Computed values

- monogermane [No. 63]: rev-vdW-DF2 D(E) averaged from about 0.2 eV below to about 0.2 eV above E_F 0.144 states/eV per atom, energy difference ΔE with respect to the P212121 phase 190.3 meV atom⁻¹
- NbTaCS2 [No. 12]: r2SCAN+D3(BJ) D(E) averaged from about 0.2 eV below to about 0.2 eV above E_F 0.273 states/eV per atom